Q: What does r2SCAN meta-GGA give for V8Ga3 (C2/m)?
A: The d ln M/d ln V is 7.64 and the bulk modulus is 142 GPa.

Q: What does r2SCAN meta-GGA give for NiPt4Au (P4/mmm)?
A: The d ln M/d ln V is 0.48 and the bulk modulus is 234 GPa.

Task: estimate the r2SCAN meta-GGA result for LaNi3Au2 (P6/mmm).
Answer: d ln M/d ln V 7.65 and bulk modulus 138 GPa

Q: What does r2SCAN+U give for MgMn3O(PO4)3 (P2_1/m)?
A: The d ln M/d ln V is 0.15 and the bulk modulus is 88.5 GPa.